DFT results

Ti₂Fe₃P₂ in #160; PBEsol+U; lowest optical phonon at the zone centre (negative if imaginary) 201.2 cm⁻¹
Ba₄AsP in #123; DFT (LDA); lowest optical phonon at the zone centre (negative if imaginary) -37.61 cm⁻¹
CoAg₂Cu in #123; SevenNet-0 (machine-learned potential); lowest optical phonon at the zone centre (negative if imaginary) 62.99 cm⁻¹
RbCa₂TaO₅ in #71; DFT-PBEsol; lowest optical phonon at the zone centre (negative if imaginary) 92.33 cm⁻¹; mean electronic relative permittivity 4.099; mean lattice thermal conductivity at 300 K 3.056 W/(m K); mean lattice thermal conductivity at 300 K with a single isotope of each element 3.065 W/(m K); long-wavelength refractive index (mean over directions) 2.025
RbKLi₂Se₂ in #99; DFT-PBEsol; lowest optical phonon at the zone centre (negative if imaginary) 77.71 cm⁻¹; mean electronic relative permittivity 4.169; long-wavelength refractive index (mean over directions) 2.042; birefringence (extraordinary less ordinary index) -0.054
InGa₅NPBi₄ in #25, in the unit cell of InGa₅NPSb₄; DFT (r2SCAN); lowest optical phonon at the zone centre (negative if imaginary) 26.03 cm⁻¹
TaNbMo₂P₄ in #38; PET-OMat-S (machine-learned potential); lowest optical phonon at the zone centre (negative if imaginary) 124.1 cm⁻¹
CsRbMg₂P₂ in #99; DFT (r2SCAN); lowest optical phonon at the zone centre (negative if imaginary) 65.43 cm⁻¹; mean lattice thermal conductivity at 300 K 3.101 W/(m K); lattice thermal conductivity across the c axis at 300 K 4.241 W/(m K); lattice thermal conductivity along the c axis at 300 K 0.821 W/(m K); mean lattice thermal conductivity at 300 K with a single isotope of each element 3.136 W/(m K)
MgTa₃C in #221; PET-MAD-S 1.6 (machine-learned potential); lowest optical phonon at the zone centre (negative if imaginary) 128.2 cm⁻¹
SnHfF₆ in #225; PET-MAD-S 1.6 (machine-learned potential); lowest optical phonon at the zone centre (negative if imaginary) 20.64 cm⁻¹
GeSi₃ in #115, -0.75% isotropic strain within the (001) plane; DFT (r2SCAN); lowest optical phonon at the zone centre (negative if imaginary) 129.0 cm⁻¹; lattice thermal conductivity across the c axis at 300 K 95.24 W/(m K) [measured: Si0.75Ge0.25 (alloy, amorphous): thermal conductivity = 0.76 W/(m K) (film, differential 3-omega)]
KHI₂ in #166; r2SCAN+D3(BJ); lowest optical phonon at the zone centre (negative if imaginary) 42.12 cm⁻¹; mean electronic relative permittivity 2.719; long-wavelength refractive index (mean over directions) 1.649; birefringence (extraordinary less ordinary index) 0.385